First-principles data

r²SCAN+U+rVV10 predicts that NiO2 (nickel dioxide) (space group P63mc) (at 300 K) has a median speed of the phonons responsible for heat conduction along the hardest heat-flow direction of 1.4 km/s and a median lifetime of heat-carrying phonons along the direction of lowest thermal conductivity of 29 ps. HSE06+D3(BJ) predicts that α-Bi2SeO5 (space group Aem2) (+1.5% biaxial strain in the (001) plane) has a calculated band gap Eg of 4.15 eV. HSE06 hybrid DFT gives Tl2ScGaCl6 (space group R-3) a calculated band gap Eg of 3.57 eV. r²SCAN+rVV10 gives Hg2SnGeAs4(103) surface (space group I-4) a surface energy of 0.60 J/m2.